Calculated properties

formula  symmetry  system  method  median mean free path of heat carriers [nm]  median group speed of heat-conducting phonon modes [km s⁻¹]  median relaxation time τ of the heat carriers [ps]
La3ONSe2  C2/m  at 600 K  DFT (r2SCAN)  9.1  2.1  4.3
Ba2CuTeO6  I4/mmm  at 300 K  DFT (r2SCAN)  9.3  2.8  4.1
BiNiO3  R3  at 600 K  r2SCAN+U  31  2.4  10
GaTaO4  C2/m  at 600 K  DFT (r2SCAN)  20  2.7  5.5
Sr2PdHfO6  P21/c  at 300 K  DFT (r2SCAN)  20  2.9  6.0
Cs2UO2Se2  C2/m  at 300 K  r2SCAN+rVV10  14  1.4  9.3
Ba2CaCu2ZnO6  P4/mmm  at 300 K  DFT (r2SCAN)  7.4  2.5  3.8
Ca3ZnMnO6  R-3c  at 300 K  r2SCAN+U  14  3.7  3.8
Ba2YInTe5  Cmc21  at 300 K  r2SCAN+rVV10  23  1.4  15
TmCuB5O10  Ibam  at 300 K  DFT (r2SCAN)  17  3.1  5.8
melilite-type Dy2Be2GeO7  -  at 600 K  DFT (r2SCAN)  38  3.3  8.3
Y2ScInS6  R3  at 300 K  DFT (r2SCAN)  43  2.4  14
YF3  P63/m  at 300 K  DFT (r2SCAN)  21  3.0  6.7
Ni5O6  C2/m  at 600 K  r2SCAN+U  20  3.6  4.8
Ti2Pd2GaBi  I-42d  at 300 K  DFT (r2SCAN)  120  2.3  50
B11 TiAu  P4/nmm  at 600 K  DFT (r2SCAN)  27  2.0  13
matlockite-type BaBrF  -  at 600 K  r2SCAN+rVV10  6.2  1.8  3.6
Y2GeO5  Pnma  at 600 K  DFT (r2SCAN)  32  3.6  8.6
NiFeGaO4  Imma  at 600 K  r2SCAN+U  68  3.9  13
BaGe2O5  Cmce  at 300 K  DFT (r2SCAN)  37  2.8  11
MnTeSe4  C2/m  at 600 K  r2SCAN+rVV10  14  2.0  5.6
Rb2Ge2S5  C2/c  at 300 K  r2SCAN+rVV10  13  1.4  7.8
Zr2Pt2AlBi  I-42d  at 300 K  DFT (r2SCAN)  120  2.3  43
KSmP2S6  P21  at 300 K  DFT (r2SCAN)  29  2.1  13
IrAsTe  P213  at 600 K  DFT (r2SCAN)  60  2.7  19
NdCrS3  Pnma  at 300 K  DFT (r2SCAN)  37  2.8  11
CeSe2S  P21/m  at 600 K  r2SCAN+rVV10  7.2  1.6  4.4